Computed values

1. Co4Ni [Immm]: DFT (LDA) net magnetic moment μ 1.4 μB per atom
2. barium rhodium silicide (BaRh2Si9) [C2/c, monoclinic], (021) slab, outermost layer Si, subsurface BaRh: DFT (r2SCAN) E_vac − E_F 3.8 eV
3. intermetallic Co3Cu4(010) slab [Imm2, orthorhombic], 8.9 Å thick: DFT-PBEsol net magnetic moment μ 0.7 μB per atom
4. Mg2TeSe [Cm, monoclinic], chromium at the magnesium position, under growth conditions most conducive to the defect, on the 2a site at (0.23, 0, 0.74): r2SCAN+rVV10 with HSE06 band edges energy of defect formation with the Fermi level at the gap centre 1.00 eV
5. intermetallic NiAuZn6 [C2/m, monoclinic]: DFT (r2SCAN) Ni 3d partial density of states at the Fermi level per eV per Ni atom 0.47, Au 5d partial density of states at the Fermi level per eV per Au atom 0.047, Zn 3d partial density of states at the Fermi level per eV per Zn atom 0.005
6. GaSiP [R3m, rhombohedral]: hybrid DFT (HSE06) computed smallest valence-to-conduction band separation at the same k-point 2.05 eV
7. 2H-indium(III) arsenide: r2SCAN+rVV10 S11 + S12 at 0 K 7.91 1/TPa, elastic compliance S13 at 0 K -2.17 1/TPa, elastic compliance S33 at 0 K 9.79 1/TPa
8. zinc-blende InP [F-43m], Mo on In's site, in the growth that favours it most: r2SCAN+rVV10 with HSE06 band edges energy of defect formation with the Fermi level at the gap centre 2.49 eV